compound & space group & functional & result \\
\hline
PbGe$_7$ & P$\bar{4}$m2, No. 115 & PBEsol & cell volume V (8 atoms) 199.2 Å³ \\
YClBr$_2$ & C2/m, No. 12 & r2SCAN+D3(BJ) & cell volume V 538.4 Å³; number of atoms in the cell 16 \\
Al$_2$PtIrMg$_4$ & P$\bar{6}$m2, No. 187 & PET-OMAD-S (machine-learned potential) & cell volume V (8 atoms) 139.6 Å³ \\
Zr2Fe2Ga & C2/m & PBEsol & cell volume V 155.7 Å³; number of formula units Z 2 \\
LiSbSe$_2$ & R$\bar{3}$m, No. 166 & PBE & cell volume V (hexagonal axes, Z = 3) 281.5 Å³ \\
Li$_3$PO$_2$F$_4$ & Ama2, No. 40 & HSE06 & cell volume V 491.6 Å³; number of formula units Z 4 \\
CdSe$_2$ & Pbca, No. 61 & HSEsol & cell volume V (24 atoms) 580.8 Å³ \\
AgSrPO$_4$ & Cmcm, No. 63 & r2SCAN+D4 & cell volume V (28 atoms) 390.1 Å³; volume per atom 13.93 Å³ \\
In$_4$TeSe$_2$S & P3m1, No. 156 & PBE+D3 & cell volume V 247.3 Å³; number of formula units Z 1 \\
Sr2Cu2CoO7 & P1 & r2SCAN+U & cell volume V 302.9 Å³; number of atoms in the cell 24 \\
HgBe$_2$MgTe$_4$ & P$\bar{4}$2m, No. 111 & PBEsol & cell volume V (8 atoms) 219.6 Å³; volume per atom 27.45 Å³ \\
PdMn$_2$Hf$_3$ & P4/mmm, No. 123 & SevenNet-0 (machine-learned potential) & cell volume V (Z = 1) 99.33 Å³; volume per atom 16.55 Å³ \\